Within r2SCAN+rVV10, Rb2Sc2Bi2S (space group I4/mmm) is found to have a density of states at the Fermi level with spin-orbit coupling of 0.06 per eV per atom.
Within MACE-MPA-0 (machine-learned potential), wurtz-stannite MgCu2SiSe4 (+4.5% biaxial strain in the (010) plane) is found to have a strain-induced change in total energy of 23.02 meV/atom and an average of the two in-plane principal stresses (tension taken as positive) of 3.578 GPa.
Within MVS, CuAuAl2Se4 (space group I-4, No. 82) (at 2 GPa) is found to have an orientationally averaged effective hole mass (harmonic average) of 0.710 mₑ.
Within vdW-DF-cx, CuLuTe2 (space group R-3m, No. 166) (remark: doubtful: it includes the strain energy of another functional's geometry) is found to have a heat of formation of -0.6 eV atom⁻¹.
Li4Ca5Pt4 (space group I4/m, No. 87) was studied in r2SCAN meta-GGA, where its electric field gradient (EFG) Vzz at lithium nuclei equals 0.12 ×10²¹ V/m², its EFG asymmetry parameter η at the Li site equals 0.28, its Li quadrupolar coupling constant CQ (absolute value) equals 0.114 MHz and its highest ν_NQR(Li) equals 0.058 MHz.
Within r2SCAN with HSE06 band edges, the Br_O defect in Ba2(BO3)Br (space group P-3m1, No. 164) is found to have a ZPL position for hole capture by a center of charge 0 of 2.85 eV, a lattice relaxation energy for hole capture by the 0 charge state of 1.92 eV and a mean phonon energy ħω for hole capture at q = 0 of 83 meV.
CsRh5Se8 (space group C2/m, No. 12) was studied in r2SCAN shifted to the HSE06 gap, where its static refractive index n(0) equals 4.11, its ε∞ equals 16.9, its 589 nm refractive index equals 4.37, its birefringence Δn at long wavelengths equals 0.415, its double refraction for 589 nm light equals 1.267 and its direct absorption edge (α = 1 μm⁻¹) equals 1.31 eV.
Within HSE06 hybrid DFT, Ga2Al4O9 (space group P-3c1, No. 165) is found to have a theoretical bandgap of 6.6 eV.
Within r2SCAN+U, CsRbNpCl6 (space group P-31c, No. 163) is found to have a mean atomic volume of 38 Å3/atom.
Within r2SCAN meta-GGA, BaIn2O4 (space group Pnma, No. 62) (at 600 K) is found to have a phonon frequency below which 50% of the heat is carried for a grain size of 100 nm of 75 1/cm and a phonon frequency below which 90% of the heat is carried for a grain size of 100 nm of 167 1/cm.
TlHgAsS3 (space group Cmce, No. 64) was studied in r2SCAN with spin–orbit coupling, where its intrinsic S at 900 K equals -507 μV K⁻¹.
Within r2SCAN meta-GGA, Ba6Au3Bi (space group P21/m, No. 11) is found to have a partial DOS of Ba 5d states at EF per eV and Ba atom of 0.63, a partial DOS of Au 5d states at EF per eV and Au atom of 0.020, a partial DOS of Bi 6s states at EF per eV and Bi atom of 0.019 and a partial DOS of Bi 6p states at EF per eV and Bi atom of 0.24.